Computed values

Q: What does HSE06+BSE give for MgVO3 [Cmcm] (-1% (010) biaxial strain)?
A: The EB of the lowest-lying direct exciton is 3.253 eV and the lowest dipole-allowed exciton energy is 2.713 eV.

Task: estimate the r2SCAN result for Au4Sn [C2/m].
Answer: C_abs/V of a small sphere in water (400–700 nm) 17 μm²/μm³ and C_abs/V of a small sphere in water (700–1350 nm) 2.5 μm²/μm³

Q: What does PBEsol give for Mg3ZnSi2O8 [P-3m1]?
A: The lowest zone-centre optic mode frequency (negative when imaginary) is 128.1 cm-1, the mean electronic dielectric constant ε∞ is 3.139, the average lattice thermal conductivity at 300 K is 4.123 W m-1 K-1, the lattice thermal conductivity perpendicular to the c axis at 300 K is 3.004 W m-1 K-1, the κL,c(300 K) is 6.362 W m-1 K-1 and the lattice thermal conductivity (κxx + κyy + κzz)/3 at 300 K with one isotope per element is 4.194 W m-1 K-1.

Task: estimate the r2SCAN result for MgRhPt3 [Cmcm].
Answer: imaginary part of the dielectric constant due to interband transitions at 0.5 eV 125, imaginary part of the dielectric constant due to interband transitions at 0.75 eV 74, imaginary part of the dielectric constant due to interband transitions at 1 eV 53, imaginary part of the dielectric constant due to interband transitions at 1.25 eV 51, imaginary part of the dielectric constant due to interband transitions at 1.5 eV 40 and imaginary part of the dielectric constant due to interband transitions at 2 eV 29

Task: estimate the r2SCAN result for Li2NpTiS4 [P2/m].
Answer: magnetic moment 0.00 μB/atom

Q: What does PET-MAD-S 1.6 (machine-learned potential) give for CaPdInGe [R3m]?
A: The lowest zone-centre optic mode frequency (negative when imaginary) is 74.65 cm-1.

Q: What does AM05 give for titanium (Ti) [P6/mmm] (+2.4% [1-100] uniaxial strain, lateral dimensions fixed)?
A: The mean Fermi speed is 2.046 10⁵ m/s.

Task: estimate the r2SCAN+U result for K4Cr2O7 [C2].
Answer: μ0M 0.11 T

Task: estimate the r2SCAN+rVV10 result for NaLiHfCl6 [P-31c].
Answer: average partial charge on sodium by Bader partitioning 0.89 e, average partial charge on lithium by Bader partitioning 0.91 e, average partial charge on hafnium by Bader partitioning 2.51 e and average partial charge on chlorine by Bader partitioning -0.72 e

Q: What does r2SCAN give for ScIn2Ga [P4/mmm]?
A: The In–In nearest-neighbor distance is 3.06 Å and the shortest Sc–Ga distance is 3.06 Å.

Q: What does r2SCAN+DMFT at 600 K with a fixed double counting give for NdRuSi2 [P21/m] (remark: 4f levels left out)?
A: The proportion of states on the magnetic ions at the poorer edge of the DMFT band gap, defined as 0 if the gap is absent or set by a broad band is 0.00 %.

Q: What does r2SCAN with HSE06 band edges give for a H interstitial in cubic aluminum nitride [F-43m] (at the defect's most favorable μ limit)?
A: The energy of formation for net charge +1 with the electron chemical potential at the VBM is -0.45 eV, the energy of formation for net charge 0 with the electron chemical potential at the VBM is 3.56 eV and the energy of formation for net charge -1 with the electron chemical potential at the VBM is 5.80 eV.

Q: What does HSE06 give for LuSbSe [I4/mmm] (constrained to the ScSbSe lattice) (remark: doubtful: differences from other cells or methods may come from unequal k-meshes, smearings or other settings)?
A: The lowest zone-centre optic mode frequency (negative when imaginary) is -66.72 cm-1.

Q: What does r2SCAN+rVV10 give for CdZnGe2P4 [I-4]?
A: The ρ_calc is 4.43 g/cm^3, the decomposition energy (negative if stable) is 12 meV atom⁻¹ and the cohesive energy (E_coh) is 3.38 eV atom⁻¹.

Q: What does r2SCAN+rVV10 give for yttrium thiophosphate (YPS4) [P-1] (calculated at 600 K)?
A: The third-order force as a percentage of the second-order force for classical thermal displacements is 23, the percentage contribution of four-phonon processes to the scattering of heat-carrying phonons is 15 and the coherence contribution to lattice thermal conductivity in percent is 15.

Q: What does r2SCAN+rVV10 give for NaErCl4 [P2/c]?
A: The electron mass 4° off the c-axis is 1.1 m_0, the electron effective mass along the b axis is 2.2 m_0 and the electron effective mass m* along a direction tilted 4° from the reciprocal axis a* is 3.2 m_0.